Calculated properties

- tetragonal CuAl<sub>2</sub> (101) on a tetragonal V<sub>3</sub>B<sub>2</sub> (100) substrate: r2SCAN+rVV10 work of separation 4.07 J/m², shortest distance across 2.14 Å, contact potential 1.08 eV
- P42/mnm SnO2(100) on R-3m Ba3V2O8(01-12): r2SCAN+rVV10 work of separation 1.00 J/m², shortest distance across 2.01 Å, interface dipole 1.51 eV